Calculated properties

Formula & Space group & System & Theory & Result \\
\hline
HfNb5C4 & C2/m & - & r2SCAN+DMFT at 600 K with a fixed double counting, paramagnetic & DMFT-calculated electronic gap of the paramagnet 0.0 eV; DMFT mass renormalization 1.08; coefficient of the T-linear electronic heat capacity per formula unit in DMFT 10.5 mJ/(mol K²); largest equal-time local moment along one axis in DMFT 1.69 μB; largest PM-state long-lived site magnetic moment along one axis calculated with DMFT 0.08 μB \\
Ti$_3$V$_2$Fe$_{10}$Sn$_2$Ge$_2$Sb & I4/mmm, No. 139 & double counting: fixed, bands: pbesol, kelvin: 600 & PBEsol+DMFT at 600 K with a fixed double counting, paramagnetic & DMFT-calculated electronic gap of the paramagnet 0.0 eV; DMFT mass renormalization 2.07; coefficient of the T-linear electronic heat capacity per formula unit in DMFT 157.5 mJ/(mol K²); largest PM-state long-lived site magnetic moment along one axis calculated with DMFT 0.69 μB; largest equal-time local moment along one axis in DMFT 1.80 μB \\
Co2GeSi & P21 & - & PBEsol+DMFT at 600 K with a fixed double counting, paramagnetic & DMFT-calculated electronic gap of the paramagnet 0.0 eV; DMFT mass renormalization 1.36; coefficient of the T-linear electronic heat capacity per formula unit in DMFT 2.6 mJ/(mol K²); largest equal-time local moment along one axis in DMFT 1.34 μB; largest PM-state long-lived site magnetic moment along one axis calculated with DMFT 0.10 μB \\
Fe$_5$Co$_2$Al$_7$ & C2/m, No. 12 & - & r2SCAN+DMFT at 600 K with a fixed double counting, paramagnetic & DMFT-calculated electronic gap of the paramagnet 0.0 eV; largest equal-time local moment along one axis in DMFT 2.01 μB; largest PM-state long-lived site magnetic moment along one axis calculated with DMFT 1.22 μB \\
Co$_3$Si$_5$ & C2/m, No. 12 & u: 8.4, double counting: fixed, bands: r2scan, kelvin: 600 & r2SCAN+DMFT at 600 K with U = 8.4 eV and a fixed double counting, paramagnetic & DMFT-calculated electronic gap of the paramagnet 0.0 eV; DMFT mass renormalization 1.13; coefficient of the T-linear electronic heat capacity per formula unit in DMFT 4.1 mJ/(mol K²); largest PM-state long-lived site magnetic moment along one axis calculated with DMFT 0.06 μB; largest equal-time local moment along one axis in DMFT 1.28 μB \\
CoGaNb$_4$Te$_4$ & Ibam, No. 72 & double counting: fixed, bands: pbesol, kelvin: 600 & PBEsol+DMFT at 600 K with a fixed double counting, paramagnetic & DMFT-calculated electronic gap of the paramagnet 0.0 eV; DMFT mass renormalization 1.67; coefficient of the T-linear electronic heat capacity per formula unit in DMFT 20.2 mJ/(mol K²); largest PM-state long-lived site magnetic moment along one axis calculated with DMFT 0.78 μB; largest equal-time local moment along one axis in DMFT 1.74 μB \\
Mn$_2$Fe$_3$Al & Cmmm, No. 65 & double counting: fixed, bands: pbesol, kelvin: 600 & PBEsol+DMFT at 600 K with a fixed double counting, paramagnetic & DMFT-calculated electronic gap of the paramagnet 0.0 eV; long-lived local magnetic moment (DMFT) 2.52 μB; largest equal-time local moment along one axis in DMFT 3.03 μB \\
KSrNbMoO$_6$ & Fddd, No. 70 & double counting: following, bands: pbesol, kelvin: 600 & PBEsol+DMFT at 600 K, paramagnetic & DMFT-calculated electronic gap of the paramagnet 0.0 eV; DMFT mass renormalization 1.90; coefficient of the T-linear electronic heat capacity per formula unit in DMFT 26.3 mJ/(mol K²); largest PM-state long-lived site magnetic moment along one axis calculated with DMFT 0.78 μB; largest equal-time local moment along one axis in DMFT 1.81 μB \\
Ti$_4$AlGe$_6$Si & I$\bar{4}$m2, No. 119 & - & PBEsol+DMFT at 600 K with a fixed double counting, paramagnetic & DMFT-calculated electronic gap of the paramagnet 0.0 eV; DMFT mass renormalization 1.15; coefficient of the T-linear electronic heat capacity per formula unit in DMFT 5.9 mJ/(mol K²); largest equal-time local moment along one axis in DMFT 1.65 μB; largest PM-state long-lived site magnetic moment along one axis calculated with DMFT 0.06 μB \\
cubic tricobalt tetraselenide & - & double counting: fixed, bands: r2scan, kelvin: 600 & r2SCAN+DMFT at 600 K with a fixed double counting, paramagnetic & DMFT-calculated electronic gap of the paramagnet 0.0 eV; largest PM-state long-lived site magnetic moment along one axis calculated with DMFT 1.60 μB; largest equal-time local moment along one axis in DMFT 1.94 μB \\
Mn2RuSi & F-43m & - & r2SCAN+DMFT at 600 K with a fixed double counting, paramagnetic & DMFT-calculated electronic gap of the paramagnet 0.0 eV; largest equal-time local moment along one axis in DMFT 3.00 μB; long-lived local magnetic moment (DMFT) 2.64 μB \\
Fe$_3$Co$_4$Ge & P4/mmm, No. 123 & double counting: fixed, bands: r2scan, kelvin: 600 & r2SCAN+DMFT at 600 K with a fixed double counting, paramagnetic & DMFT-calculated electronic gap of the paramagnet 0.0 eV; largest PM-state long-lived site magnetic moment along one axis calculated with DMFT 2.50 μB; largest equal-time local moment along one axis in DMFT 2.74 μB \\